DFT results

crystal  space group  functional  result
Nb8Sn2Ge  C2/m  DFT-r2SCAN  DOS at E<sub>F</sub> with SOC 0.66 per eV per atom
La2Ni4GaSn3  P-4m2  DFT-r2SCAN  DOS at E<sub>F</sub> with SOC 0.70 per eV per atom
LaPt<sub>2</sub>Zn  R-3m  DFT-r2SCAN  DOS at E<sub>F</sub> with SOC 0.33 per eV per atom; cohesive energy per atom with spin-orbit coupling (SOC) 4.86 eV atom⁻¹
TiPt<sub>6</sub>In  P4/mmm  DFT-r2SCAN  DOS at E<sub>F</sub> with SOC 0.50 per eV per atom